Simulation summary

formula; symmetry; functional; result
Rb2K2Na4Se3S; I4mm, #107; r²SCAN; "volume of the conventional unit cell 702.3 Å³; number of atoms in the cell 24"
Al2Ru; Pmmm, #47; HSE12s; "conventional cell volume (6 atoms) 81.97 Å³; volume per atom 13.66 Å³"
GaSb4As5; Cm, #8; PET-OMAD-S (machine-learned potential); cell volume (Z = 2) 585.9 Å³
GeSi3C4; Pmn21; HSE06+D3; volume of the conventional unit cell (16 atoms) 166.7 Å³